Simulation summary

Crystal, Space group, System, experiment, Functional, Remark, Result
HgBa2, I4/mmm, -, -, "r²SCAN+rVV10, from the optical spectrum", -, Drude plasma frequency 3.60 eV
PtK2Br4, P4/mmm, -, -, r²SCAN, -, theoretical density 4.14 g cm⁻³; signed distance to the hull of all other phases (positive above) 10 meV atom⁻¹; E_coh 3.11 eV/atom
VNbC, P3m1, on the lattice of TaNbC, -, r²SCAN, -, "elastic stiffness c33 248.7 GPa; elastic stiffness c44 51.79 GPa; orientationally averaged unscreened plasma frequency 2.327 eV; ρ × λ (directional average) 29.43 10⁻¹⁶ Ω m²; bulk resistivity × MFP, basal plane 31.10 10⁻¹⁶ Ω m²; Hill-averaged Poisson ratio 0.247"
IrGa3SeS2, Cm, -, -, r²SCAN+rVV10, -, atomic volume 18.7 Å^3/atom
Ba2NbMoO6, Fm-3m, -, -, HSE, -, maximum local magnetic moment 1.55 μB; volume magnetization μ_0M 0.00 T; E(lowest non-FM order) − E(FM) -108 meV per magnetic atom
Sb2Se2S, R-3m, -, -, r²SCAN+rVV10, -, exfoliation energy normalised by in-plane area 19.2 meV/Å²
hexagonal La2O2S, P-3m1, -, density = 5.77 g/cm³, r²SCAN+rVV10, -, theoretical density 5.78 g cm⁻³; signed distance to the hull of all other phases (positive above) -117 meV atom⁻¹; E_coh 6.95 eV/atom
SnRbBr3, Pna2_1, -, -, HSE, -, calculated energy band gap 1.70 eV
CsThI3, Imm2, -, -, r²SCAN+rVV10, -, theoretical density 5.51 g cm⁻³; E_coh 3.64 eV/atom; DOS at E_F 0.244 per eV per atom
AlLaSi, P-6m2, -, -, GGA-PBE, -, mean Fermi velocity ⟨v_F⟩ 4.216 10⁵ m/s
VGa4, Im-3m, -, -, GGA-PBEsol, the magnetic order is undecided, magnetic moment per atom 0.00 μB/atom
PdKH2, Cmcm, -, -, r²SCAN+rVV10, -, "current spin polarisation (positive for majority spin) 0.0 %; RMS Fermi velocity v_F,rms 3.60 10⁵ m/s; smallest unscreened plasma frequency for any polarisation direction 0.71 eV; resistivity scaling figure of merit ρ_0 × λ 29.0 10⁻¹⁶ Ω m²; best-axis ρλ product 15.9 10⁻¹⁶ Ω m²; ρ × λ (worst-case axis) 131.6 10⁻¹⁶ Ω m²"